AlBiGaP in #25 was studied in PET-OMAD-S (machine-learned potential), where its lowest optical phonon at the zone centre (negative if imaginary) equals 58.14 cm⁻¹, its mean linear thermal expansion coefficient at 300 K equals 5.388 10⁻⁶/K, its mean Grüneisen parameter at 300 K equals 0.614, its heat capacity at constant pressure at 300 K equals 91.52 J/(mol K) and its entropy at 298.15 K equals 137.60 J/(mol K).
Within PBEsol, B4PAs2Sb in Pmm2 is found to have a lowest optical phonon at the zone centre (negative if imaginary) of 133.4 cm⁻¹, a mean linear thermal expansion coefficient at 300 K of 3.934 10⁻⁶/K, a mean Grüneisen parameter at 300 K of 0.797, a heat capacity at constant pressure at 300 K of 136.64 J/(mol K) and an entropy at 298.15 K of 125.44 J/(mol K).
BPSi2 in #122 was studied in PBEsol, where its lowest optical phonon at the zone centre (negative if imaginary) equals 195.6 cm⁻¹, its mean linear thermal expansion coefficient at 300 K equals 3.042 10⁻⁶/K, its mean Grüneisen parameter at 300 K equals 0.579, its heat capacity at constant pressure at 300 K equals 70.92 J/(mol K) and its entropy at 298.15 K equals 59.92 J/(mol K).
scheelite-type yttrium orthovanadate (YVO4) was studied in PET-OMAD-S (machine-learned potential), where its lowest optical phonon at the zone centre (negative if imaginary) equals 149.4 cm⁻¹, its mean linear thermal expansion coefficient at 300 K equals 6.768 10⁻⁶/K, its mean Grüneisen parameter at 300 K equals 1.140, its heat capacity at constant pressure at 300 K equals 112.80 J/(mol K) and its entropy at 298.15 K equals 110.10 J/(mol K). In the lab, YVO4 (I41/amd) shows a linear thermal expansion coefficient of 7.3 10⁻⁶/K and a heat capacity of 104 J/(mol K) (single crystal, 300 K).
Within PET-OMAD-S (machine-learned potential), HfIr2Mg in #225 is found to have a lowest optical phonon at the zone centre (negative if imaginary) of 154.3 cm⁻¹, a mean linear thermal expansion coefficient at 300 K of 7.781 10⁻⁶/K, a mean Grüneisen parameter at 300 K of 1.836, a heat capacity at constant pressure at 300 K of 94.24 J/(mol K) and an entropy at 298.15 K of 130.32 J/(mol K).
Within PBEsol, Cd2MgS3 in #71 is found to have a lowest optical phonon at the zone centre (negative if imaginary) of 77.49 cm⁻¹, a mean linear thermal expansion coefficient at 300 K of 16.65 10⁻⁶/K, a mean Grüneisen parameter at 300 K of 2.021, a heat capacity at constant pressure at 300 K of 145.14 J/(mol K) and an entropy at 298.15 K of 206.40 J/(mol K).
Within PET-OMAD-S (machine-learned potential), Ag2CaSe2 in #164 is found to have a lowest optical phonon at the zone centre (negative if imaginary) of 61.16 cm⁻¹, a mean linear thermal expansion coefficient at 300 K of 19.09 10⁻⁶/K, a thermal expansion coefficient across the c axis at 300 K of 18.22 10⁻⁶/K, a thermal expansion coefficient along the c axis at 300 K of 20.83 10⁻⁶/K, a mean Grüneisen parameter at 300 K of 1.784 and a heat capacity at constant pressure at 300 K of 124.95 J/(mol K).
Within r2SCAN, marcasite-type nickel diantimonide (NiSb2) is found to have a lowest optical phonon at the zone centre (negative if imaginary) of 88.39 cm⁻¹, a mean linear thermal expansion coefficient at 300 K of 10.13 10⁻⁶/K, a mean Grüneisen parameter at 300 K of 1.541, a heat capacity at constant pressure at 300 K of 73.14 J/(mol K) and an entropy at 298.15 K of 108.06 J/(mol K).
Within PBEsol, ordered In0.4Ga0.2Al0.4As in #119 is found to have a lowest optical phonon at the zone centre (negative if imaginary) of 43.39 cm⁻¹, a mean linear thermal expansion coefficient at 300 K of 4.026 10⁻⁶/K, a mean Grüneisen parameter at 300 K of 0.506, a heat capacity at constant pressure at 300 K of 46.16 J/(mol K) and an entropy at 298.15 K of 68.30 J/(mol K).
Within PBEsol, AuGa2Zr in #123 is found to have a lowest optical phonon at the zone centre (negative if imaginary) of 67.35 cm⁻¹, a mean linear thermal expansion coefficient at 300 K of 13.21 10⁻⁶/K, a mean Grüneisen parameter at 300 K of 2.178, a heat capacity at constant pressure at 300 K of 99.64 J/(mol K) and an entropy at 298.15 K of 158.48 J/(mol K).
Within PBEsol, Ti2N2O in I4/mmm is found to have a lowest optical phonon at the zone centre (negative if imaginary) of 200.0 cm⁻¹, a heat capacity at constant pressure at 300 K of 88.85 J/(mol K) and an entropy at 298.15 K of 80.50 J/(mol K).
Within PET-OMAD-S (machine-learned potential), AuCaP in #194 is found to have a lowest optical phonon at the zone centre (negative if imaginary) of 58.69 cm⁻¹, a mean linear thermal expansion coefficient at 300 K of 16.97 10⁻⁶/K, a thermal expansion coefficient across the c axis at 300 K of 11.46 10⁻⁶/K, a thermal expansion coefficient along the c axis at 300 K of 27.98 10⁻⁶/K, a mean Grüneisen parameter at 300 K of 1.770 and a heat capacity at constant pressure at 300 K of 72.24 J/(mol K).
Within LDA, AgHf2Mo in #225 is found to have a lowest optical phonon at the zone centre (negative if imaginary) of 141.6 cm⁻¹, a mean linear thermal expansion coefficient at 300 K of 7.706 10⁻⁶/K, a mean Grüneisen parameter at 300 K of 1.706, a heat capacity at constant pressure at 300 K of 99.20 J/(mol K) and an entropy at 298.15 K of 154.04 J/(mol K).
Within PBEsol, Ag2CaLa in #225 is found to have a lowest optical phonon at the zone centre (negative if imaginary) of 59.24 cm⁻¹, a mean linear thermal expansion coefficient at 300 K of 15.48 10⁻⁶/K, a mean Grüneisen parameter at 300 K of 1.502, a heat capacity at constant pressure at 300 K of 101.88 J/(mol K) and an entropy at 298.15 K of 192.56 J/(mol K).
BaCaTe2 in R-3m was studied in PET-OMAD-S (machine-learned potential), where its lowest optical phonon at the zone centre (negative if imaginary) equals 84.21 cm⁻¹, its mean linear thermal expansion coefficient at 300 K equals 13.39 10⁻⁶/K, its thermal expansion coefficient across the c axis at 300 K equals 13.04 10⁻⁶/K, its thermal expansion coefficient along the c axis at 300 K equals 14.08 10⁻⁶/K, its mean Grüneisen parameter at 300 K equals 1.220 and its heat capacity at constant pressure at 300 K equals 99.08 J/(mol K).
ordered Cd0.25Hg0.75Te in #121 was studied in r2SCAN, where its lowest optical phonon at the zone centre (negative if imaginary) equals 18.37 cm⁻¹, its mean linear thermal expansion coefficient at 300 K equals 5.891 10⁻⁶/K, its mean Grüneisen parameter at 300 K equals 0.617, its heat capacity at constant pressure at 300 K equals 49.14 J/(mol K) and its entropy at 298.15 K equals 105.70 J/(mol K).
AlBInP3 in #31 was studied in PET-OMAD-S (machine-learned potential), where its lowest optical phonon at the zone centre (negative if imaginary) equals 61.30 cm⁻¹, its mean linear thermal expansion coefficient at 300 K equals 2.415 10⁻⁶/K, its mean Grüneisen parameter at 300 K equals 0.352, its heat capacity at constant pressure at 300 K equals 120.54 J/(mol K) and its entropy at 298.15 K equals 134.34 J/(mol K).
Within PBEsol, HfO8Sn3 in #12 is found to have a lowest optical phonon at the zone centre (negative if imaginary) of 92.66 cm⁻¹, a mean linear thermal expansion coefficient at 300 K of 3.262 10⁻⁶/K, a mean Grüneisen parameter at 300 K of 0.750, a heat capacity at constant pressure at 300 K of 228.2 J/(mol K) and an entropy at 298.15 K of 225.1 J/(mol K).
Within PBEsol, AuInSn2 in #123 is found to have a lowest optical phonon at the zone centre (negative if imaginary) of 42.22 cm⁻¹, a mean linear thermal expansion coefficient at 300 K of 25.07 10⁻⁶/K, a mean Grüneisen parameter at 300 K of 2.444, a heat capacity at constant pressure at 300 K of 105.40 J/(mol K) and an entropy at 298.15 K of 226.12 J/(mol K).
VW in Fd-3m was studied in PET-OMAD-S (machine-learned potential), where its lowest optical phonon at the zone centre (negative if imaginary) equals 181.9 cm⁻¹, its mean linear thermal expansion coefficient at 300 K equals 5.815 10⁻⁶/K, its mean Grüneisen parameter at 300 K equals 1.507, its heat capacity at constant pressure at 300 K equals 46.64 J/(mol K) and its entropy at 298.15 K equals 59.38 J/(mol K).
Within r2SCAN, BeCdP4Si2 in #82 is found to have a lowest optical phonon at the zone centre (negative if imaginary) of 109.3 cm⁻¹, a mean linear thermal expansion coefficient at 300 K of 4.648 10⁻⁶/K, a mean Grüneisen parameter at 300 K of 0.712, a heat capacity at constant pressure at 300 K of 162.00 J/(mol K) and an entropy at 298.15 K of 167.36 J/(mol K).
Within PET-OMAD-S (machine-learned potential), AuCa2Pd in #123 is found to have a lowest optical phonon at the zone centre (negative if imaginary) of 24.10 cm⁻¹, a mean linear thermal expansion coefficient at 300 K of 19.86 10⁻⁶/K, a mean Grüneisen parameter at 300 K of 1.869, a heat capacity at constant pressure at 300 K of 99.84 J/(mol K) and an entropy at 298.15 K of 179.72 J/(mol K).
C6Si5Sn in #21 was studied in PBEsol, where its lowest optical phonon at the zone centre (negative if imaginary) equals 193.0 cm⁻¹, its mean electronic relative permittivity equals 7.676, its mean linear thermal expansion coefficient at 300 K equals 2.659 10⁻⁶/K, its mean Grüneisen parameter at 300 K equals 0.752, its heat capacity at constant pressure at 300 K equals 175.1 J/(mol K) and its entropy at 298.15 K equals 124.1 J/(mol K).
SrCaAuSb in F-43m was studied in PET-OMAD-S (machine-learned potential), where its lowest optical phonon at the zone centre (negative if imaginary) equals 44.83 cm⁻¹, its mean linear thermal expansion coefficient at 300 K equals 23.94 10⁻⁶/K, its mean Grüneisen parameter at 300 K equals 2.171, its heat capacity at constant pressure at 300 K equals 102.20 J/(mol K) and its entropy at 298.15 K equals 196.52 J/(mol K).
Within r2SCAN, VNbAs2P2 in Cm is found to have a lowest optical phonon at the zone centre (negative if imaginary) of 147.8 cm⁻¹, a mean linear thermal expansion coefficient at 300 K of 7.188 10⁻⁶/K, a mean Grüneisen parameter at 300 K of 1.339, a heat capacity at constant pressure at 300 K of 133.92 J/(mol K) and an entropy at 298.15 K of 144.06 J/(mol K).
CdIn2O6Si in #148 was studied in PET-OMAD-S (machine-learned potential), where its lowest optical phonon at the zone centre (negative if imaginary) equals 120.7 cm⁻¹, its mean linear thermal expansion coefficient at 300 K equals 5.734 10⁻⁶/K, its mean Grüneisen parameter at 300 K equals 0.951, its heat capacity at constant pressure at 300 K equals 190.9 J/(mol K) and its entropy at 298.15 K equals 196.4 J/(mol K).
Within r2SCAN, ordered Ta0.5Nb0.5W0.5Mo0.5 in #216 is found to have a lowest optical phonon at the zone centre (negative if imaginary) of 173.3 cm⁻¹, a mean linear thermal expansion coefficient at 300 K of 5.579 10⁻⁶/K, a mean Grüneisen parameter at 300 K of 1.708, a heat capacity at constant pressure at 300 K of 48.32 J/(mol K) and an entropy at 298.15 K of 64.10 J/(mol K).
Within PBEsol, B2CTe in #122 is found to have a lowest optical phonon at the zone centre (negative if imaginary) of 172.9 cm⁻¹, a mean linear thermal expansion coefficient at 300 K of 4.108 10⁻⁶/K, a thermal expansion coefficient across the c axis at 300 K of 5.192 10⁻⁶/K, a thermal expansion coefficient along the c axis at 300 K of 1.939 10⁻⁶/K, a mean Grüneisen parameter at 300 K of 0.934 and a heat capacity at constant pressure at 300 K of 62.76 J/(mol K).
Within PET-OMAD-S (machine-learned potential), N4YZr3 in #221 is found to have a lowest optical phonon at the zone centre (negative if imaginary) of 189.5 cm⁻¹, a mean linear thermal expansion coefficient at 300 K of 6.610 10⁻⁶/K, a mean Grüneisen parameter at 300 K of 1.688, a heat capacity at constant pressure at 300 K of 159.28 J/(mol K) and an entropy at 298.15 K of 150.16 J/(mol K).
NbRuCuAl in F-43m was studied in r2SCAN, where its lowest optical phonon at the zone centre (negative if imaginary) equals 126.9 cm⁻¹, its mean linear thermal expansion coefficient at 300 K equals 8.970 10⁻⁶/K, its mean Grüneisen parameter at 300 K equals 1.988, its heat capacity at constant pressure at 300 K equals 96.28 J/(mol K) and its entropy at 298.15 K equals 129.76 J/(mol K).
Within PET-OMAD-S (machine-learned potential), NbNi2Si2 in #139 is found to have a lowest optical phonon at the zone centre (negative if imaginary) of 157.6 cm⁻¹, a mean linear thermal expansion coefficient at 300 K of 8.708 10⁻⁶/K, a mean Grüneisen parameter at 300 K of 1.741, a heat capacity at constant pressure at 300 K of 109.65 J/(mol K) and an entropy at 298.15 K of 126.50 J/(mol K).
Within PET-OMAD-S (machine-learned potential), SrMg3O4 in Cmmm is found to have a lowest optical phonon at the zone centre (negative if imaginary) of 140.2 cm⁻¹, a mean linear thermal expansion coefficient at 300 K of 15.67 10⁻⁶/K, a mean Grüneisen parameter at 300 K of 2.032, a heat capacity at constant pressure at 300 K of 168.40 J/(mol K) and an entropy at 298.15 K of 159.84 J/(mol K).